Simulation summary

We ran r²SCAN on BeB2S4 in I-42m and found that its theoretical density is 2.70 g/cm3, its energy above the convex hull of competing phases is 95 meV/atom and its atomisation energy per atom is 4.61 eV/atom.